{"compound": "NbTe3Zr", "space_group": "C2/m", "method": "r²SCAN+rVV10", "unit-cell volume [Å³]": 497.0, "number of atoms in the cell": 20}
{"compound": "AsFS3", "space_group": "Pc", "method": "HSE06+D3", "unit-cell volume [Å³]": 254.0, "number of atoms in the cell": 10, "volume per atom [Å³]": 25.40}
{"compound": "Hg3Mg2S5", "space_group": "R-3m", "method": "optB86b-vdW", "unit-cell volume (hexagonal axes) [Å³]": 594.0, "number of formula units Z": 3}
{"compound": "Al2Au10Sr", "space_group": "Fmmm", "method": "r2SCAN", "unit-cell volume [Å³]": 988.0, "number of formula units Z": 4}
{"compound": "SnHfO4", "space_group": "Cmmm", "method": "PBE", "unit-cell volume [Å³]": 152.2, "number of formula units Z": 2}
{"compound": "GaO3Sc", "space_group": "R32", "method": "LDA", "unit-cell volume (hexagonal axes, 30 atoms) [Å³]": 313.1, "volume per atom [Å³]": 10.44}
{"compound": "MgMn2Au2Sn", "space_group": "Imm2", "method": "r²SCAN+rVV10", "remark": "not the ground state", "unit-cell volume (12 atoms) [Å³]": 224.8, "volume per atom [Å³]": 18.73}
{"compound": "AsNiSb", "space_group": "Pmn21", "method": "r2SCAN", "unit-cell volume (Z = 2) [Å³]": 111.6}